r2SCAN meta-GGA gives AlCu (space group C2/m) a Δa/a_0 in percent at a ΔV/V_0 of 1% of 0.35, a percent change in lattice parameter b per 1% change in volume of 0.33 and a % change in c per 1% change in cell volume of 0.31.
r2SCAN meta-GGA gives Ca6Cu2Sn7 (space group C2/m) a Δa/a_0 in percent at a ΔV/V_0 of 1% of 0.35, a percent change in lattice parameter b per 1% change in volume of 0.37 and a % change in c per 1% change in cell volume of 0.28.
r2SCAN+rVV10 gives Ba5Bi3 (space group P63/mcm) a Δa/a_0 in percent at a ΔV/V_0 of 1% of 0.21 and a % change in c per 1% change in cell volume of 0.59.
r2SCAN+rVV10 gives As2Ge5Te8 (space group P-3m1) a Δa/a_0 in percent at a ΔV/V_0 of 1% of 0.22 and a % change in c per 1% change in cell volume of 0.56.
r2SCAN meta-GGA gives AsIn2Pt8 (space group P4/mmm) a Δa/a_0 in percent at a ΔV/V_0 of 1% of 0.33 and a % change in c per 1% change in cell volume of 0.34.
r2SCAN meta-GGA gives OSc3 (space group P6322) a Δa/a_0 in percent at a ΔV/V_0 of 1% of 0.34 and a % change in c per 1% change in cell volume of 0.31.
r2SCAN+rVV10 predicts that Ba(OH)2·H2O (space group Pmc21) has a Δa/a_0 in percent at a ΔV/V_0 of 1% of 0.01, a percent change in lattice parameter b per 1% change in volume of 0.35 and a % change in c per 1% change in cell volume of 0.64.
r2SCAN+U gives Al2NiO4 (space group Imma) a Δa/a_0 in percent at a ΔV/V_0 of 1% of 0.32, a percent change in lattice parameter b per 1% change in volume of 0.23 and a % change in c per 1% change in cell volume of 0.45.
r2SCAN meta-GGA gives Ir3Si2 (space group P-3m1) a Δa/a_0 in percent at a ΔV/V_0 of 1% of 0.22 and a % change in c per 1% change in cell volume of 0.56.
r2SCAN meta-GGA predicts that LaAlO3 (space group Imma) has a Δa/a_0 in percent at a ΔV/V_0 of 1% of 0.33, a percent change in lattice parameter b per 1% change in volume of 0.33 and a % change in c per 1% change in cell volume of 0.34.
r2SCAN meta-GGA gives Al4As2O9 (space group Pbam) a Δa/a_0 in percent at a ΔV/V_0 of 1% of 0.41, a percent change in lattice parameter b per 1% change in volume of 0.38 and a % change in c per 1% change in cell volume of 0.22.
r2SCAN meta-GGA gives Au4Ti (space group I4/m) a Δa/a_0 in percent at a ΔV/V_0 of 1% of 0.35 and a % change in c per 1% change in cell volume of 0.30.
r2SCAN meta-GGA predicts that LaNi2In (space group Pmma) has a Δa/a_0 in percent at a ΔV/V_0 of 1% of 0.38, a percent change in lattice parameter b per 1% change in volume of 0.21 and a % change in c per 1% change in cell volume of 0.41.
r2SCAN meta-GGA predicts that B2NiTa (space group Pnma) has a Δa/a_0 in percent at a ΔV/V_0 of 1% of 0.36, a percent change in lattice parameter b per 1% change in volume of 0.31 and a % change in c per 1% change in cell volume of 0.33.
r2SCAN+U gives Mn5O8 (space group C2/m) a Δa/a_0 in percent at a ΔV/V_0 of 1% of 0.33, a percent change in lattice parameter b per 1% change in volume of 0.29 and a % change in c per 1% change in cell volume of 0.28.
r2SCAN meta-GGA predicts that MoO3 (space group P6/mmm) has a Δa/a_0 in percent at a ΔV/V_0 of 1% of 0.36 and a % change in c per 1% change in cell volume of 0.28.